1. TiTaMo4 (No. 65), (110) surface: DFT-r2SCAN specific surface energy 3.06 J/m^2
2. TaVGe (No. 129): DFT-r2SCAN CIELAB lightness L* 79, CIELAB a* (+ red, − green) -2, b* 3, chroma (C*ab) 3
3. ZrCo2Ni (No. 63): DFT-r2SCAN electric field gradient Vzz at Zr -4.35 ×10²¹ V/m², zirconium electric field gradient (EFG) asymmetry parameter 0.97, size of the Zr NMR quadrupolar coupling CQ 18.5 MHz, highest ν_NQR(Zr) 4.92 MHz, electric field gradient Vzz at Co -1.24 ×10²¹ V/m², cobalt electric field gradient (EFG) asymmetry parameter 0.85
4. ScCoSi (No. 129): DFT-r2SCAN (remark: the magnetic order is undecided) maximum atomic magnetic moment μ_max 0.21 Bohr magnetons, saturation magnetization 0.00 T, magnitude of the spin polarisation of the Fermi-level density of states 0.00 %, energetic preference for ferromagnetism over the lowest-lying alternative ordering -0.4 meV per magnetic atom